First-principles data

Nb$_4$NiSi in P4/mcc was studied in MACE-MPA-0 (machine-learned potential), where its cell volume equals 195.7 Å³, its number of formula units Z equals 2 and its volume per atom equals 16.31 Å³.
normal spinel dimagnesium titanate was studied in SCAN+rVV10, where its cell volume equals 580.8 Å³, its number of atoms in the cell equals 56 and its volume per atom equals 10.37 Å³.
Within r²SCAN, FeRu$_2$Ni$_2$Cu in C2 (remark: not the ground state; doubtful) is found to have a cell volume (Z = 2) of 146.3 Å³.
kusachiite (bismuth cuprate) was studied in GGA-PBEsol (remark: not the ground state), where its cell volume (28 atoms) equals 413.4 Å³.
NiAs-type molybdenum mononitride was studied in PET-OMat-S (machine-learned potential), where its cell volume (4 atoms) equals 40.17 Å³ and its volume per atom equals 10.04 Å³.
Within GGA-PBEsol, Cs2LiLuCl6 in Fm-3m is found to have a cell volume of 1083 Å³, a number of formula units Z of 4 and a volume per atom of 27.07 Å³.
MgSbAlTe$_4$ in I$\bar{4}$ was studied in GGA-PBEsol, where its cell volume (14 atoms) equals 464.1 Å³.
KSr$_2$ScCl$_8$ in P2/m was studied in r²SCAN+rVV10, where its cell volume equals 358.8 Å³ and its number of formula units Z equals 1.
Within r²SCAN, La2Pd6H in Fm-3m is found to have a cell volume of 601.9 Å³ and a number of formula units Z of 4.
Within r²SCAN+U, LiNiInF$_6$ in P321 is found to have a cell volume (Z = 3) of 312.7 Å³.
Within r²SCAN, KHf$_2$Ta$_7$C$_9$ in P4/mmm is found to have a cell volume of 242.4 Å³ and a number of formula units Z of 1.
NbWMo2 in Cmmm was studied in PET-OMat-S (machine-learned potential), where its cell volume equals 131.6 Å³ and its number of atoms in the cell equals 8.
PbAlF$_5$ in Cmmm was studied in r²SCAN+rVV10, where its cell volume equals 175.8 Å³, its number of atoms in the cell equals 14 and its volume per atom equals 12.56 Å³.
Within r²SCAN+rVV10, FrBaPS$_4$ in Pnma is found to have a cell volume (Z = 4) of 806.4 Å³.
Sn3GeSi6 in R3m was studied in rev-vdW-DF2, where its cell volume (hexagonal axes) equals 757.8 Å³, its number of atoms in the cell equals 30 and its volume per atom equals 25.26 Å³.
Within r²SCAN+rVV10, WVSi2 in Pmm2 is found to have a cell volume (4 atoms) of 55.24 Å³.
C5H12ClNO2 in P21 was studied in r²SCAN+rVV10, where its cell volume equals 367.9 Å³ and its number of formula units Z equals 2.
NaAsTe2 in P4/mbm was studied in GGA-PBEsol, where its cell volume equals 212.1 Å³ and its number of atoms in the cell equals 8.
Within HISS+SOC, Ti3FeRu5Si3 in Imm2 is found to have a cell volume of 304.0 Å³ and a number of formula units Z of 2.
Within r²SCAN, AcGaN$_2$ in P2$_1$/c is found to have a cell volume (Z = 4) of 260.2 Å³ and a volume per atom of 16.26 Å³.
Cs2HfTe3 in Cmcm was studied in GGA-PBE, where its cell volume (24 atoms) equals 1048 Å³ and its volume per atom equals 43.65 Å³.
Within r²SCAN, cubic perovskite YAlO3 in Pm-3m is found to have a cell volume of 49.90 Å³ and a number of atoms in the cell of 5.
Within EAM (force field), Ag$_4$Ni in Fmmm is found to have a cell volume of 322.5 Å³ and a number of atoms in the cell of 20.
RbNa$_2$GaP$_2$ in Ibam was studied in r²SCAN+rVV10, where its cell volume (Z = 4) equals 614.4 Å³ and its volume per atom equals 25.60 Å³.